Simulation summary

We ran PET-OMat-S (machine-learned potential) on NiY₂GeO₆ (R3̄, No. 148) and found that its cell volume (hexagonal axes) is 340.3 Å³, its number of atoms in the cell is 30 and its volume per atom is 11.34 Å³. We ran DFT-LDA on Bi₂Te₃ (bismuth telluride) (R3̄m, No. 166) and found that its cell volume (hexagonal axes) is 497.4 Å³ and its number of formula units Z is 3. When KTlI2 (R-3m) is calculated with SevenNet-0 (machine-learned potential), the cell volume (hexagonal axes, 12 atoms) is 555.8 Å³ and the volume per atom is 46.32 Å³. When Li₂TiO₃ (lithium metatitanate) (Cmmm, No. 65) is calculated with r²SCAN+D3(BJ)-ATM, the cell volume (Z = 2) is 109.1 Å³ and the volume per atom is 9.092 Å³. We ran DFT-LDA on Ca3V2O8 (C2/m) and found that its cell volume is 319.6 Å³ and its number of atoms in the cell is 26. When otavite (cadmium carbonate) (R3̄c, No. 167) is calculated with vdW-DF3-opt2, the cell volume (hexagonal axes, Z = 6) is 345.6 Å³. When intermetallic TaPt₂ (Cmcm, No. 63) is calculated with SOGGA, the cell volume is 188.3 Å³ and the number of formula units Z is 4. We ran DFT (PBE) on MgZn₃O₄ (magnesium zinc oxide) (Cm, No. 8) and found that its cell volume is 197.5 Å³, its number of atoms in the cell is 16 and its volume per atom is 12.34 Å³. We ran r²SCANh on Hg₈Cd₇TiTe₈S₈ (P1, No. 1) and found that its cell volume (32 atoms) is 958.1 Å³. We ran r²SCAN+rVV10 on Ni₂MnS₃ (nickel manganese sulfide) (P3̄m1, No. 164) and found that its cell volume (6 atoms) is 93.24 Å³ and its volume per atom is 15.54 Å³. We ran r2SCAN meta-GGA on MoB4 (R-3m) and found that its cell volume (hexagonal axes, Z = 3) is 123.8 Å³. We ran MACE-MPA-0 (machine-learned potential) on BaPt₂Si (barium platinum silicide) (Pmmn, No. 59) and found that its cell volume (Z = 2) is 186.5 Å³ and its volume per atom is 23.32 Å³. When RuPtO₄ (ruthenium platinum oxide) (Cmmm, No. 65) is calculated with HSEsol, the cell volume is 122.9 Å³ and the number of atoms in the cell is 12. We ran r2SCAN meta-GGA on Cm(CN₂)F (Cmcm, No. 63) and found that its cell volume (20 atoms) is 247.2 Å³. We ran DFT (PBEsol) on In5GaAl2N6Sb2 (Pm) and found that its cell volume is 269.4 Å³ and its number of atoms in the cell is 16. When MoReSSe₃ (P3m1, No. 156) is calculated with DFT-LDA, the cell volume is 112.8 Å³ and the number of atoms in the cell is 6. When Ca₂MgNBi (P4/mmm, No. 123) is calculated with MS2, the cell volume is 106.3 Å³ and the number of atoms in the cell is 5. When wurtzite zinc oxide (P6₃mc, No. 186) is calculated with r2SCAN meta-GGA, the cell volume (Z = 2) is 47.24 Å³. When SrIrGa2 (Pmmn) is calculated with r2SCAN meta-GGA, the cell volume (8 atoms) is 173.7 Å³. We ran r²SCAN+rVV10 on Cs₂CdICl₃ (P2₁/m, No. 11) and found that its cell volume is 535.8 Å³ and its number of atoms in the cell is 14. When YTaO4 (F222) is calculated with SevenNet-l3i5 (machine-learned potential), the cell volume is 362.1 Å³ and the number of atoms in the cell is 24. We ran r2SCAN meta-GGA on CsGdP₄O₁₂ (P2₁/c, No. 14) and found that its cell volume (Z = 4) is 998.6 Å³. We ran DFT (PBEsol) on intermetallic FeCo₃ (P4/mmm, No. 123) (remark: not the ground state) and found that its cell volume (8 atoms) is 82.47 Å³. When BiCl₃ (bismuth chloride) (Immm, No. 71) is calculated with r²SCAN+rVV10, the cell volume is 237.3 Å³, the number of atoms in the cell is 8 and the volume per atom is 29.66 Å³.